Computed values

When intermetallic Sc4Ir5Zn (space group P4/mmm) is calculated with r²SCAN, the average QTAIM charge of Sc is 1.63 e, the average QTAIM charge of Ir is -1.41 e and the average QTAIM charge of Zn is 0.53 e.
When La2IrGa8 (space group P4/mmm) is calculated with r²SCAN, the ε″ (interband, 3 eV) is 9.8 and the ε″ (interband, 5 eV) is 8.5.
We ran r²SCAN on intermetallic Pt9CuIn2 (space group P4/mmm) and found that its unscreened intraband plasma energy is 4.77 eV, its minimum unscreened ħω_p over polarizations is 4.18 eV, its energy of the lowest plasmon mode is 23.32 eV, its plasmonic figure of merit −ε′/ε″ at 633 nm is 0.35, its solar absorptivity of the opaque material is 33 % and its daylight transmittance of a 10 nm film is 17 %.
When cubic tantalum carbide (100) on tetragonal Cu2ZnGeTe4(001) is calculated with r2SCAN+rVV10, the shortest interfacial contact distance is 2.03 angstrom and the interfacial dipole energy is -1.37 eV.
We ran HSE on the N_O defect in Ba4B2ON4 (space group Cmce) and found that its (1+/0) charge transition level above the VBM is 0.58 eV, its (1+/0) charge transition level below the CBM is 3.42 eV, its (0/1-) charge transition level above the VBM is 1.78 eV and its (0/1-) charge transition level below the CBM is 2.22 eV.
We ran r²SCAN on YRuSb (yttrium ruthenium antimonide) (space group Pnma) and found that its formation energy from the elements is -0.82 eV/atom.
We ran optB88-vdW on In2Au4SbBi (space group I4/mmm) and found that its mean density of states in a window of roughly ±0.4 eV centred on EF is 0.417 states/eV per atom.
We ran r²SCAN on SrCO3 (space group P21/m) and found that its conduction-band effective mass is 1.30 m₀.